Calculated properties

r2SCAN + spin-orbit coupling run on kesterite Cu2ZnSiSe4, p-type carriers (remark: The undoped crystal's own electrons and holes change the coefficient by 10 μV/K or more up to 10¹⁸ per cm³ at 900 K, and the second set's often at heavier doping and lower temperature too. Those values hang on the gap, and on giving electrons and holes the same relaxation time. r2SCAN usually makes a gap too narrow. HSE06 gives these bands a gap of 1.87 eV) finished: Seebeck coefficient at 900 K (doping 1e+18 per cm³) = 728 μV/K, Seebeck coefficient at 900 K (doping 1e+19 per cm³) = 558 μV/K, Seebeck coefficient at 900 K (doping 1e+20 per cm³) = 362 μV/K, Seebeck coefficient at 900 K (doping 1e+21 per cm³) = 181 μV/K